Task: estimate the DFT (r2SCAN) result for LiSrAlN2 (P21/c).
Answer: computed band-gap energy 2.77 eV

Task: estimate the r2SCAN+rVV10 result for BaSr3Bi2O (I4mm, tetragonal).
Answer: K_0 38 GPa

Task: estimate the r2SCAN+rVV10 with HSE06 band edges result for the α-Li2O(111)/tetragonal SnO2(101) heterojunction.
Answer: VBO (film − the substrate) 1.77 eV and CBO (film − the substrate) 5.59 eV

Task: estimate the r2SCAN+SOC result for C14H8N4S2 (P21/c, monoclinic).
Answer: SOC-induced valence-band spin splitting 0.00 meV, valence-band spin-splitting constant 0.00 eV Å, spin-orbit-induced spin splitting in the conduction band 0.00 meV and spin-splitting coefficient α for conduction electrons 0.00 eV Å

Task: estimate the DFT (r2SCAN) result for LaTaIr2Al (I-4m2, tetragonal).
Answer: number of electrons in occupied 5d states per Ir atom 8.0, E_F-referenced center of mass of the occupied Ir 5d partial DOS -3.33 eV, number of electrons in occupied 3p states per Al atom 2.2 and E_F-referenced center of mass of the occupied Al 3p partial DOS -3.57 eV

Q: What does r2SCAN+rVV10 give for the Re(10-10)/MoTe2 monolayer junction?
A: The energy per unit area to separate the interface into unrelaxed slabs is 1.603 J m⁻², the interlayer distance is 2.328 Å, the contact work function is 4.811 eV and the vacuum level shift on adding the 2D layer is -0.466 eV.

Task: estimate the r2SCAN+rVV10 result for ScPSe3 (R-3, rhombohedral).
Answer: absorptive part of the interband relative permittivity at 0.5 eV 15, absorptive part of the interband relative permittivity at 0.75 eV 23, absorptive part of the interband relative permittivity at 1 eV 13, absorptive part of the interband relative permittivity at 1.25 eV 12, absorptive part of the interband relative permittivity at 1.5 eV 2.0 and absorptive part of the interband relative permittivity at 2 eV 1.1

Q: What does DFT (r2SCAN) give for Ga substituting for Au (site 2 of 3) in Sr2Au4InSn3 (C222) (1 in 12)?
A: The energy of substitution is 0.24 eV.